Computed values

We ran r2SCAN with HSE06 band edges on the Al2O3–Pt interface (remark: a learned potential made the glass; doubtful) and found that its hole Schottky barrier is 2.876 eV.
As measured, IrS2 (orthorhombic, Pnma) has a density of 8.43 g/cm³. We ran r2SCAN on IrS2 in C2/m and found that its shear elastic modulus is 70.8 GPa, its Young's modulus is 177 GPa, its Poisson's coefficient ν is 0.25, its crystal density is 8.52 g/cc, its bulk modulus −V(∂P/∂V) is 102 GPa and its universal anisotropy factor AU is 1.4.
When BaLa2F8 in C2/m, #12 is calculated with HSE06, the computed energy gap is 9.10 eV.
When BaSb2 in P21/m is calculated with r2SCAN+rVV10, the shear elastic modulus is 18.5 GPa, the Young's modulus is 47.0 GPa, the Poisson's coefficient ν is 0.27, the crystal density is 5.97 g/cc, the bulk modulus −V(∂P/∂V) is 32.6 GPa and the universal anisotropy factor AU is 1.1.
When SrAgP(10-12) [P63/mmc] with a Mg(0001) [P63/mmc] overlayer, coincidence cell 2 is calculated with r2SCAN+rVV10 (remark: this method failed a lab check: work of separation), the separation work is 1.18 J/m².
When Ga2TeSe in P-6m2, #187 ([11-20] axis strained by +2.4%, remaining dimensions unchanged) is calculated with r2SCAN+D3(BJ), the min. optical phonon freq. at Γ (imag. as negative) is 16.43 cm-1.
We ran r2SCAN on the (10-11) surface of MgZn3 in R-3m (ending in half a plane of Mg over Zn) and found that its displacement of surface magnesium atoms away from the middle of the slab is -0.32 Å.
When PtCuSi in Pnma, #62 is calculated with r2SCAN, the ΔEf is -0.39 eV per atom.
When KCuNpS3 in Cmcm, #63 is calculated with r2SCAN, the K-projected mean phonon frequency is 101 cm-1, the Cu-projected mean phonon frequency is 130 cm-1, the Np-projected mean phonon frequency is 105 cm-1 and the S-projected mean phonon frequency is 233 cm-1.
When BaIrSb in P213, #198 is calculated with r2SCAN+rVV10, the number of 5p electrons per barium atom in filled states is 6.0, the Ba 5p-band center vs. EF (occupied states) is -13.64 eV, the number of 5d electrons per iridium atom in filled states is 8.5, the Ir 5d-band center vs. EF (occupied states) is -2.21 eV, the number of 5s electrons per antimony atom in filled states is 1.7 and the Sb 5s-band center vs. EF (occupied states) is -9.90 eV.
When hole carriers in SrZnSi in P63/mmc, #194 is calculated with r2SCAN with spin–orbit coupling (remark: The undoped crystal's own electrons and holes change the coefficient by 10 μV/K or more up to 10²⁰ per cm³ at 300 K, up to 10²⁰ at 600 K and up to 10²¹ at 900 K, and the second set's often at heavier doping and lower temperature too. Those values, of which some even have their sign reversed, hang on the overlap, and on giving electrons and holes the same relaxation time. r2SCAN can close a real gap. HSE06 gives these bands no gap), the peak τ-scaled power factor σS²/τ at 300 K is 1.6 ×10¹⁰ W/(m K² s), the peak τ-scaled power factor σS²/τ at 600 K is 4.9 ×10¹⁰ W/(m K² s) and the peak τ-scaled power factor σS²/τ at 900 K is 8.6 ×10¹⁰ W/(m K² s).
We ran r2SCAN+D3(BJ)-ATM on a (010)-oriented NbW2Mo3 surface in Cmmm, #65 (slab thickness = 9.5 Å) and found that its near-Fermi-level density of states (DOS, window half-width ≈ 0.2 eV) is 1.392 states/eV per atom.
We ran r2SCAN with spin–orbit coupling on holes in perovskite BaZrS3 in Pnma (remark: The undoped crystal's own electrons and holes change the coefficient by 10 μV/K or more up to 10¹⁸ per cm³ at 900 K, and the second set's often at heavier doping and lower temperature too. Those values hang on the gap, and on giving electrons and holes the same relaxation time. r2SCAN usually makes a gap too narrow. HSE06 gives these bands a gap of 1.75 eV) and found that its peak τ-scaled power factor σS²/τ at 300 K is 21 ×10¹⁰ W/(m K² s), its peak τ-scaled power factor σS²/τ at 600 K is 40 ×10¹⁰ W/(m K² s) and its peak τ-scaled power factor σS²/τ at 900 K is 50 ×10¹⁰ W/(m K² s).
We ran BLYP on Mo2ZnC in P-6m2, #187 and found that its volume per atom is 13.8 Å3/atom.
When Fe3RhIr2 in Cmmm, #65 is calculated with r2SCAN, the shear elastic modulus is 93.2 GPa, the Young's modulus is 248 GPa, the Poisson's coefficient ν is 0.33, the crystal density is 13.6 g/cc, the bulk modulus −V(∂P/∂V) is 243 GPa and the universal anisotropy factor AU is 2.4.
When HfPt4Zn2Ga in P4/mmm, #123 is calculated with r2SCAN, the unscreened free-carrier plasma energy ħω_p is 5.89 eV, the minimum unscreened plasma energy over polarizations is 1.91 eV, the lowest plasmon energy ħω_pl is 13.90 eV, the solar absorptance of an opaque sample is 41 %, the visible light transmittance of a 10 nm film is 25 % and the width of the hyperbolic frequency range is 0.15 eV.
When CdNpTiO6 in P-31c is calculated with r2SCAN+U, the shortest Ti–O distance is 1.97 Å, the shortest Np–O distance is 2.06 Å and the shortest Cd–O distance is 2.34 Å.
We ran r2SCAN on the PtSn2/Ge(111) interface and found that its interface energy E_int is 0.63 J/m².
We ran r2SCAN on alpha-PbBiVO5 and found that its position of the strongest infrared absorption band is 734 cm-1, its intensity of the strongest IR band is 1986 km/mol, its total IR intensity is 8385 km/mol and its maximum polar LO phonon wavenumber is 896 cm-1.
When KNbSe3 in P21/c, #14 is calculated with r2SCAN+rVV10, the shear elastic modulus is 11 GPa and the Young's modulus is 27 GPa.
We ran r2SCAN+rVV10 on Pnma Cd2GeAs4(001) on R-3m SrCeN2(10-14) and found that its separation work is 0.70 J/m², its shortest distance across the interface is 1.88 Å and its interface dipole potential step ΔV is 2.48 eV.
When BaSiTe3 in P-1, #2 is calculated with r2SCAN+rVV10, the electron effective mass at 13° from the b axis is 0.57 m0, the electron effective mass along a direction 19° from [101] is 1.6 m0 and the effective mass of conduction electrons along a direction inclined 23° to the reciprocal lattice vector a* is 1.8 m0.
When Al substituting for Si at the ScSi(010)/Si(001) interface (at a coverage of 0.42 × 10¹⁴ atoms cm⁻²) is calculated with r2SCAN (remark: a nearly equal site gives another shift; the Fermi level reaches a band edge; an idealized interface; this method failed its lab check), the ΔSBH for electrons (doped − undoped) is 0.00 eV.
When Rb3KCd2H8 in P-3m1, #164 is calculated with r2SCAN, the energy above the hull (EAH) is 22 meV per atom, the cohesive energy per atom is 1.92 eV per atom and the crystal density is 3.03 g/cc.
When K2ZnGeBr6 in R3, #146 is calculated with r2SCAN+rVV10, the me* (∥ ab) is 0.64 m0 and the electron mass parallel to the c-axis is 0.60 m0.
When LiPb4MnTa5S11 in R3m is calculated with r2SCAN+rVV10, the crystal density is 7.99 g/cc, the formation energy with respect to competing phases is 22 meV per atom, the cohesive energy per atom is 5.32 eV per atom and the DOS(EF) is 0.23 per eV per atom.
We ran r2SCAN+rVV10 on the (100) surface of ZrCoPt2 in I4/mmm (5.8 Å film) and found that its work function φ is 4.48 eV.
When CdSiF6 in R-3, #148 (under biaxial strain of +1% in the (10-10) plane) is calculated with HSE06 (remark: without LO-TO splitting), the ω_max(Γ) is 707 cm-1.
We ran LDA on Ge-site In in Na2Ga2GeSe6 in Fdd2, #43 (1 in every 4 substituted) (remark: doubtful) and found that its net spin magnetisation per cell is 0.438 Bohr magnetons and its largest single-site spin moment (m_max) is 0.041 Bohr magnetons.
When Rb3(B12H12)Br in R-3m, #166 is calculated with r2SCAN, the magnitude of the Br quadrupole coupling constant is 9.82 MHz and the highest-frequency Br NQR line is 4.91 MHz.
We ran HSE06 on Sr2AgAuSb2 in P-6m2, #187 and found that its computed energy gap is 0.00 eV.
We ran BEEF-vdW on SrCaPtCuAl4 in Pm, #6 and found that its near-Fermi-level density of states (DOS, window half-width ≈ 0.4 eV) is 0.424 states/eV per atom.